Calculated properties

| Crystal | Symmetry | Functional | Result |
|---|---|---|---|
| VNiSi | Pnma, #62 | DFT-r2SCAN | magnitude of CQ(Ni) 3.65 MHz; highest Ni NQR frequency 1.92 MHz; EFG Vzz (Si) -0.95 ×10²¹ V/m²; asymmetry parameter of the electric field gradient at Si 0.42 |
| Ni5GaAl2 | Cmmm, #65 | DFT-r2SCAN | magnitude of CQ(Al) 1.75 MHz; highest Al NQR frequency 0.522 MHz |
| Rb6Mn2CrCl12 | I4/mmm | r2SCAN+U+rVV10 | magnitude of CQ(Cr) 18.3 MHz; highest Cr NQR frequency 9.16 MHz |
| BaPtZn | Pnma, #62 | DFT-r2SCAN | magnitude of CQ(Zn) 15.6 MHz; highest Zn NQR frequency 4.52 MHz |
| Ca2RuP4 | P21/c, #14 | DFT-r2SCAN | magnitude of CQ(Ru) 136 MHz; highest Ru NQR frequency 40.5 MHz |
| Ti2IrPd2PtAl2 | P-4m2, #115 | DFT-r2SCAN | magnitude of CQ(Al) 1.34 MHz; highest Al NQR frequency 0.384 MHz |
| SrMoNiP2 | I-4m2, #119 | DFT-r2SCAN | magnitude of CQ(Mo) 1.93 MHz; highest Mo NQR frequency 0.580 MHz; EFG Vzz (Ni) 1.72 ×10²¹ V/m²; asymmetry parameter of the electric field gradient at Ni 0.00; magnitude of CQ(Ni) 6.74 MHz; highest Ni NQR frequency 3.37 MHz |
| Sc2AlSnC | P4/mmm, #123 | DFT-r2SCAN | magnitude of CQ(Al) 17.5 MHz; highest Al NQR frequency 5.24 MHz; EFG Vzz (Sn) -13.5 ×10²¹ V/m²; asymmetry parameter of the electric field gradient at Sn 0.00; EFG Vzz (C) 1.89 ×10²¹ V/m²; asymmetry parameter of the electric field gradient at C 0.00 |